Computed values

formula & space group & system & functional & remark & result \\
\hline
cubic BAs & F-43m & Be on B's site next to Si on B's site & r²SCAN & - & pair binding energy for Be$_{\mathrm{B}}^{1-}$ + Si$_{\mathrm{B}}^{1+}$ → (Be$_{\mathrm{B}}$–Si$_{\mathrm{B}}$)$^{0}$ (positive if bound) 0.48 eV \\
AgCu$_3$ & P4/mmm & - & HSE03 & doubtful & ⟨v$_F$⟩ 12.40 10⁵ m/s \\
CuSn$_2$Ti$_6$ & P$\bar{6}$2m & - & r²SCAN & - & formation enthalpy -0.24 eV/atom \\
LaPt$_2$Zn$_3$ & P6/mmm & - & rMS-RPBEl & doubtful: it includes the strain energy of another functional's geometry & formation enthalpy -0.72 eV/atom \\
Be$_3$Cd$_2$Se$_3$Te$_3$Zn & P31m & - & MACE-MPA-0 (machine-learned potential) & - & Hill shear modulus 26.36 GPa; Hill-averaged Young's modulus 68.24 GPa; maximum zone-centre phonon frequency ω$_{max}$ of the modelled cell 477.8 cm-1; mixing energy relative to BeCdSeTe and BeZnSeTe in the P3m1 structure -1.012 meV atom⁻¹; Poisson's ratio (Voigt–Reuss–Hill average) 0.294; longitudinal wave velocity of the polycrystalline aggregate 4.196 km/s \\
CoP3 & Im-3 & - & r2SCAN with HSE06 band edges & - & Fermi-level limit for hole doping measured upward from the top of the valence band -1.82 eV; depth of the n-type pinning level below E$_C$ -0.98 eV \\
BiO$_4$Sc & C2/c & - & WC & - & calculated band-gap energy 1.08 eV \\
Al$_3$CuRu$_2$ & P3m1 & in the Ag$_2$CuAl$_3$ lattice & r2SCAN+D3(BJ)-ATM+SOC & - & calculated band-gap energy 0.00 eV \\